{"compound": "C13H14ClN3O3", "space_group": "P-1", "method": "r2SCAN+rVV10", "energy above the convex hull [meV/atom]": 218, "cohesive energy [eV/atom]": 4.88, "crystal density [g/cm³]": 1.49}
{"compound": "I4/mcm CuAl2(110) on Fm-3m Pd(111)", "method": "r2SCAN+rVV10", "interface separation energy [J/m2]": 4.77, "d_min (film–substrate) [Å]": 2.42, "ΔΦ (CuAl2 relative to Pd) [eV]": -0.83}
{"compound": "AlBN2", "space_group": "Pmc2_1", "system": "ε_biax = -3.6% in the (100) plane, all other strains zero", "method": "r2SCAN", "strain energy per atom [meV/atom]": 52.98, "average in-plane stress (tensile positive) [GPa]": -30.81}
{"compound": "In2Te2S", "space_group": "Cc", "method": "r2SCAN", "E_f [eV/atom]": -0.53}